{"formula": "Ba4Ir3TaO12(01-12)", "sg": "R-3m", "case": "top layer Ba, then O", "xc": "DFT-r2SCAN", "outer atoms move out from slab middle (Ba) [Å]": -0.27}
{"formula": "glassy Sb–P–Se (40 at.% Sb, 9 at.% P and 51 at.% Se)", "xc": "r2SCAN+rVV10", "remark": "a learned potential made the glass", "mean Born charge (P) [e]": -0.43, "mean Born charge (Sb) [e]": 2.93, "mean Born charge (Se) [e]": -2.20}
{"formula": "cubic Fe(100) grown on tetragonal AgGaS2(101)", "xc": "r2SCAN+rVV10", "shortest distance across [Å]": 2.29, "interface dipole [eV]": -1.38}
{"formula": "Ta3VMoSe10", "sg": "R3m", "xc": "r2SCAN+rVV10", "net moment [μB per atom]": 0.2}
{"formula": "MnV2O6(100)", "sg": "C2/c", "case": "top layer O, then O, V and O", "xc": "r2SCAN+U", "outer atoms move out from slab middle (O) [Å]": 0.05}
{"formula": "Mg3(AsO4)2", "sg": "P21/c", "xc": "DFT-r2SCAN", "mean Bader basin volume (Mg) [Å³]": 5.0, "mean Bader basin volume (As) [Å³]": 7.7, "mean Bader basin volume (O) [Å³]": 17.3}
{"formula": "Y6Fe", "sg": "Pnma", "xc": "DFT-r2SCAN", "net moment [μB per atom]": 0.0}
{"formula": "Rb2AgBrF3", "sg": "Amm2", "xc": "DFT-r2SCAN", "energy above hull [meV/atom]": 26, "cohesive energy [eV/atom]": 3.22, "density [g/cm³]": 4.25}